Computed values

* Ta3Ga [Pmmn]: r2SCAN unit cell volume (Z = 2) 137.7 Å³
* Ba3Zr2Te7 [No. 139]: PBEsol conventional cell volume (Z = 2) 870.8 Å³, volume per atom 36.29 Å³
* GdPd [No. 63]: PET-OMat (a learned potential that was trained on PBE), at its own relaxed structure and not DFT's unit-cell volume 187.5 Å³, number of formula units Z 4
* In2AlP2Sb [P3m1]: PET-OMAD-S (machine-learned potential) volume of the conventional unit cell (6 atoms) 157.6 Å³